Calculated properties

formula; symmetry; system; method; result
NiBSe₃; C2/m; -; r²SCAN+rVV10; "vibrational entropy (50 K) 10.5 J/(mol K); vibrational entropy (100 K) 37.5 J/(mol K); vibrational entropy (200 K) 90.5 J/(mol K); vibrational entropy (298 K) 130.0 J/(mol K); vibrational entropy (600 K) 209.0 J/(mol K); vibrational entropy (1000 K) 270.5 J/(mol K)"
VPt3; Pm-3m; at 6 GPa; PBEsol+DMFT; electronic heat capacity coefficient γ 38.460 mJ/(mol K²)